First-principles data

[r2SCAN meta-GGA] Zr3TlB5 (R-3m): area-weighted mean surface energy from the Wulff construction = 0.97 J m-2, surface area fraction of the dominant form on the equilibrium crystal shape = 73 %, crystal elongation from the Wulff construction = 1
[r2SCAN meta-GGA] NbSn5 (No. 51): average atomic basin volume of niobium from Bader analysis = 17.8 Å³, average atomic basin volume of tin from Bader analysis = 26.2 Å³
[r2SCAN meta-GGA] Ta6As5P (No. 189): electronic DOS in a window of about ±0.4 eV centered on the Fermi energy = 0.162 states/eV per atom
[PBEsol with spin–orbit coupling] La3RhIn3Sn2 (P-62m): plasma frequency along the a axis = 2.1 eV, Drude plasma energy ħω_p in the c direction = 2.8 eV